DFT results

* ZrPd6Au2 (C2/m), (100) surface, 16.8 Å film: HISS WF 4.76 eV
* Zr2Te3 (R-3, #148), (0001) facet, Zr termination above 3 Te: r2SCAN+rVV10 WF 2.72 eV
* Co3Ni (P63/mmc, #194), (30-31) facet: r2SCAN WF 4.75 eV
* NbW2 (Cmmm, #65), (010) facet, thickness t = 13.5 Å: r2SCAN WF 4.61 eV
* HfPd (Pm-3m, #221), (110) facet, HfPd termination above HfPd: r2SCAN WF 3.95 eV
* La2Rh4In3 (Cmce, #64), (111) facet: r2SCAN WF 3.24 eV
* Sc5Co4Ni (P4/mmm, #123), (110) facet, Sc5Co4Ni termination above Sc5Co4Ni: r2SCAN WF 4.02 eV
* YPd2Si (Pnma, #62), (100) facet, thickness t = 7.3 Å: r2SCAN+SOC WF 4.55 eV
* LaNiBN (P4/nmm, #129), (110) facet, Ni termination above LaBN: r2SCAN WF 3.63 eV
* LaRu2Si2N (I4/mmm), (105) surface: r2SCAN WF 3.64 eV
* Ta2Cr2C3 (R-3m, #166), (0001) facet: r2SCAN WF 4.08 eV
* Ni3P (I-4), (110) surface, ending in 2 Ni over NiP: r2SCAN WF 4.82 eV
* SrAu2Si2 (I4/mmm), (101) surface, ending in half a plane of Sr over Au: r2SCAN WF 2.92 eV
* fluorite-type AuIn2, (111) facet, In termination above Au: r2SCAN WF 4.12 eV
* InSb2Se, sheet, two layers, parallel, Sb over In: r2SCAN+D3(BJ) (remark: doubtful) WF 5.36 eV
* La4B4Br5 (C2/m, #12), (20-1) facet, Br termination above Br, La and La: r2SCAN+rVV10 WF 2.79 eV
* BaAg2Sn2 (I4/mmm, #139), (103) facet: r2SCAN WF 3.62 eV
* La3ZnN (R-3c), (01-12) surface, ending in LaZn over La: r2SCAN+rVV10 WF 2.55 eV
* Zr3AsN (Cmcm, #63), (130) facet, As termination above Zr: r2SCAN WF 3.51 eV
* Ca6Sn2Ge (P-62m, #189), (10-10) facet, a half layer of Ca2Ge termination above Ca: r2SCAN WF 2.58 eV
* HfTi2 (P6/mmm, #191), (21-31) facet: r2SCAN WF 3.43 eV
* ScCuAu (Cmcm, #63), (021) facet: r2SCAN+rVV10 WF 3.30 eV
* CrRh3 (Pm-3m, #221), (110) facet, 2 Rh termination above CrRh: r2SCAN WF 4.39 eV
* AlB2-type ZrB2, (10-11) facet, thickness t = 6.5 Å: HSE06 WF 4.01 eV [lab value: ZrB2 (P6/mmm): work function = 3.67 eV (extrapolated to 0 K; increases linearly with temperature, thermionic emission)]
* NbNiB2 (Pnma), (100) surface, ending in half a plane of Ni over Nb: r2SCAN WF 4.29 eV
* Mn5BeB2 (I4/mcm), (102) surface: r2SCAN WF 4.51 eV
* TiTe (P4/nmm, #129), 2D slab, 2-layer: LDA WF 4.01 eV
* TaNbGaC (P63mc, #186), (0001) facet, Ta termination above C: r2SCAN WF 4.93 eV
* Sr2SnSb2 (P4/mbm, #127), (100) facet, thickness t = 8.2 Å: PBEsol WF 2.73 eV
* CaAl3 (P63/mmc), (10-10) surface: r2SCAN WF 3.36 eV
* PrSi2 (I41/amd), (103) surface: r2SCAN WF 4.18 eV
* AlB2-type MgB2 (P6/mmm, #191), (10-13) facet: r2SCAN+rVV10 WF 4.47 eV